Gd2Hf2O7 [Fd-3m] by BEEF-vdW -> unit cell volume 1207 Å³, number of formula units Z 8
alpha-cristobalite SiO2 by DFT (PBEsol) -> unit-cell volume 178.3 Å³, number of atoms in the cell 12